Within r2SCAN+rVV10 and r2SCAN, BaAu2GeSeS3 (space group P1) is found to have a frequency ω of the strongest infrared-active mode of 365 1/cm, an intensity of the strongest IR band of 305 km/mol, a combined IR intensity of all vibrational modes of 1399 km/mol and a highest polar LO phonon frequency of 382 1/cm.